Computed values

orthorhombic Ca₂In₃Ge₂ in Cmmm was studied in DFT-r2SCAN (remark: metallic, and in good metals electrons carry most of the heat), where its bulk over shear modulus equals 2.19, its longitudinal sound speed equals 3.64 km/s, its transverse sound speed equals 1.94 km/s, its mean sound speed equals 2.17 km/s, its Debye temperature equals 220 K and its minimum lattice thermal conductivity equals 0.49 W/(m K).
Within r2SCAN+rVV10, Ba5PtAs2O in Cmc21 is found to have a bulk over shear modulus of 2.14, a longitudinal sound speed of 2.97 km/s, a transverse sound speed of 1.59 km/s, a mean sound speed of 1.78 km/s, a Debye temperature of 167 K and a minimum lattice thermal conductivity of 0.34 W/(m K).
Within DFT-r2SCAN, hexagonal tungsten trioxide in P6₃cm is found to have a bulk over shear modulus of 2.19, a longitudinal sound speed of 5.60 km/s, a transverse sound speed of 2.98 km/s, a mean sound speed of 3.33 km/s, a Debye temperature of 401 K and a minimum lattice thermal conductivity of 1.1 W/(m K). Measurements on WO3 (phase not stated) find a Debye temperature of 380 K (1 to 55 K, calorimetric, heat capacity).
Within DFT-r2SCAN, rhombohedral Rh₂Cu₂Zn₃ in R-3m (remark: metallic, and in good metals electrons carry most of the heat) is found to have a bulk over shear modulus of 3.58, a longitudinal sound speed of 4.85 km/s, a transverse sound speed of 2.19 km/s, a mean sound speed of 2.47 km/s, a Debye temperature of 313 K and a minimum lattice thermal conductivity of 0.93 W/(m K).
monoclinic YCuW₂O₈ in P2/c was studied in DFT-r2SCAN, where its bulk over shear modulus equals 2.74, its longitudinal sound speed equals 4.54 km/s, its transverse sound speed equals 2.25 km/s, its mean sound speed equals 2.53 km/s, its Debye temperature equals 327 K and its minimum lattice thermal conductivity equals 0.95 W/(m K).
tetragonal PdCu₂Al₃ in P4/mmm was studied in DFT-r2SCAN (remark: metallic, and in good metals electrons carry most of the heat), where its bulk over shear modulus equals 2.86, its longitudinal sound speed equals 5.73 km/s, its transverse sound speed equals 2.80 km/s, its mean sound speed equals 3.14 km/s, its Debye temperature equals 394 K and its minimum lattice thermal conductivity equals 1.1 W/(m K).
Within DFT-r2SCAN, SrFeGe2 in P21/m (remark: metallic, and in good metals electrons carry most of the heat) is found to have a bulk over shear modulus of 2.15, a longitudinal sound speed of 4.20 km/s, a transverse sound speed of 2.25 km/s, a mean sound speed of 2.51 km/s, a Debye temperature of 271 K and a minimum lattice thermal conductivity of 0.64 W/(m K).
hexagonal DyRu₃B₂ in P6/mmm was studied in DFT-r2SCAN (remark: metallic, and in good metals electrons carry most of the heat), where its bulk over shear modulus equals 2.13, its longitudinal sound speed equals 6.12 km/s, its transverse sound speed equals 3.29 km/s, its mean sound speed equals 3.67 km/s, its Debye temperature equals 465 K and its minimum lattice thermal conductivity equals 1.3 W/(m K).